Computed values

phosphorus triiodide (PI3) [P213] by r2SCAN+rVV10, harmonic -> band-edge frequency ratio f_upper/f_lower of the first phononic bandgap calculated with r2SCAN (1 if no gap exists) 1.42, phonon zero-point energy computed with the r2SCAN functional 21.7 meV atom⁻¹, vibrational contribution to the entropy at 298 K using the r²SCAN functional 204.8 J/(mol K)
DyHg [Pm-3m] by PET-OMat, quasi-harmonic to first order, at constant pressure, on a structure that the potential relaxed and DFT didn't -> constant-pressure heat capacity at 300 K from a machine-learning potential 50.8 J/(mol K)